crystal, symmetry, method, remark, result
Cs2K2Cd3O5, P-1, r2SCAN, -, O 2p orbital occupancy per atom 5.3; O 2p-band center vs. VBM (occupied states) -1.14 eV
barium aluminum molybdenum oxide Ba3Al2MoO8, P-3m1, r2SCAN+U, -, nearest-neighbour Al–O distance 1.70 Å; nearest-neighbour Mo–O distance 2.05 Å; nearest-neighbour Ba–O distance 2.43 Å
intermetallic GdCu2Zn3, P6/mmm, r2SCAN, -, gadolinium electric field gradient (Vzz) 6.10 ×10²¹ V/m²; η of the EFG at Gd 0.01; abs(CQ) for Gd 187 MHz; frequency of the uppermost Gd NQR line 93.6 MHz; copper electric field gradient (Vzz) -2.33 ×10²¹ V/m²; η of the EFG at Cu 0.06
amorphous Lu37Hf34Ti29 oxide, -, r2SCAN+rVV10, a learned potential made the glass, minimum thermal conductivity κ_min at 300 K from the Cahill model 0.89 W m⁻¹ K⁻¹; high-temperature amorphous limit of thermal conductivity (Cahill–Pohl) 0.99 W m⁻¹ K⁻¹; longitudinal sound velocity 4.78 km s⁻¹; transverse sound velocity 2.49 km s⁻¹
C8H10BaN4O8, P-1, HSE06, -, calculated minimum direct energy gap 4.79 eV; calculated band gap in the presence of spin-orbit coupling 4.77 eV
intermetallic YZrCu2Sn2, P-6m2, PET-MAD-S 1.6 (machine-learned potential), -, V/N 20.4 Å³ per atom
As2BaO8Ti, C2/m, PBEsol, -, lowest optical-branch frequency at the BZ center (negative for an imaginary mode) 31.59 cm^-1
strontium niobium fluoride SrNbF7, P21/m, r2SCAN, -, abs(CQ) for Nb 26.6 MHz; frequency of the uppermost Nb NQR line 4.41 MHz